Computed values

r²SCAN run on Tb2Ni2Al (space group Immm) finished: E_f = -0.5 eV/atom
r²SCAN run on palladium aluminum silicide (PdAl₄Si) (space group R3̄m, no. 166) finished: E_f = -0.3 eV/atom
r²SCAN run on magnesium rhodium plutonium oxide (MgRhPuO₆) (space group P3̄1c, no. 163) finished: E_f = -2.1 eV/atom
r²SCAN run on Y₀.₅Hf₀.₅IrGe (space group Pnma, no. 62), statistically disordered mixed crystal finished: E_f = -0.9 eV/atom
r²SCAN run on copper nickel selenide (CuNiSe₂) (space group Pc, no. 7) finished: E_f = -0.2 eV/atom
vdW-DF3-opt2 run on rhombohedral CsGeBr₃ finished: E_f = -1.2 eV/atom
r2SCAN+U run on cobalt gallium oxide (CoGa₂O₄) (space group Fd3̄m, no. 227) finished: E_f = -2.0 eV/atom
rev-vdW-DF2 run on Bi₄Te₃S₃ (space group Cm, no. 8) finished: E_f = -0.3 eV/atom
LDA run on GaAl₄N₃As₂ (space group R3m, no. 160) finished: E_f = -0.9 eV/atom
r²SCAN run on intermetallic LiPtZn₃ (space group P2₁3, no. 198) finished: E_f = -0.4 eV/atom
r2SCAN+rVV10 run on YTe₂S (space group Cmcm, no. 63) finished: E_f = -1.3 eV/atom
GGA-PBEsol run on intermetallic Zr₅TiNbBi (space group Amm2, no. 38) finished: E_f = -0.1 eV/atom
r²SCAN run on intermetallic Li₅IrZn₂ (space group R3̄m, no. 166) finished: E_f = -0.2 eV/atom
r²SCAN run on strontium magnesium manganese nitride (SrMg₂MnN₄) (space group Pmn2₁, no. 31) finished: E_f = -0.7 eV/atom
r²SCAN run on Pb3Sn3Se2Te4 (space group C2/m) finished: E_f = -0.4 eV/atom
r²SCAN run on RuPd3Ge4 (space group Pm) finished: E_f = -0.4 eV/atom
r²SCAN run on titanium rhodium germanide (TiRhGe) (space group Ima2, no. 46) finished: E_f = -0.8 eV/atom
r²SCAN run on Zr2AlSn3 (space group Amm2) finished: E_f = -0.5 eV/atom
MS2 run on zircon-type ScPO₄ (space group I4₁/amd, no. 141) finished: E_f = -3.0 eV/atom
r²SCAN run on Ti5NbBi2 (space group I4/mmm) finished: E_f = -0.1 eV/atom
HSE06+D3 run on PoSe₂ (space group P3̄m1, no. 164) finished: E_f = -0.1 eV/atom
r²SCAN run on IrPd2In3 (space group Cmmm) finished: E_f = -0.4 eV/atom
BEEF-vdW run on barium osmium oxide (BaOs₂O₆) (space group P3̄1m, no. 162) finished: E_f = -1.5 eV/atom
r2SCAN+rVV10 run on NaLa(CO₃)₂ (space group Pmc2₁, no. 26) finished: E_f = -2.4 eV/atom